DFT results

Within r2SCAN+U, triclinic NaPuGe2Br8 in P-1, no. 2 is found to have a per-atom electron population of the occupied Pu(6d) states of 1.8, a per-atom electron population of the occupied Pu(5f) states of 5.3, a plutonium 5f band centre (filled states only, valence band top at zero) of -0.62 eV, a per-atom electron population of the occupied Ge(4s) states of 1.9, a germanium 4s band centre (filled states only, valence band top at zero) of -6.01 eV and a per-atom electron population of the occupied Ge(4p) states of 1.6.
Within r2SCAN+rVV10, Ni5PdTe12 in C2/m is found to have a plasma energy ħω_p of 3.12 eV, an RMS Fermi velocity of 4.47 ×10⁵ m/s, a resistivity–mean free path product (ρλ) of 24.6 ×10⁻¹⁶ Ω m², a minimum plasma frequency of 2.91 eV, a largest intraband plasma frequency of 3.28 eV and a ρλ along the most favorable axis of 22.7 ×10⁻¹⁶ Ω m².